Calculated properties

compound & symmetry & theory & mean linear thermal expansion (1300 K) [ppm/K] \\
\hline
cadmium selenide & R3m & r2SCAN+rVV10 & 3.2 \\